crystal & space group & method & remark & ħω_p of the lowest plasmon (most conductive polarisation or polarisation average) [eV] \\
\hline
tetragonal W5In3O15 & P4/mbm, #127 & r²SCAN, for the best-conducting or the mean polarisation & - & 1.81 \\
trigonal AlCo6Fe5 & P-3m1, #164 & r²SCAN, for the best-conducting or the mean polarisation & above a zero of ε1 at 1.90 eV that is too damped to count & 16.51 \\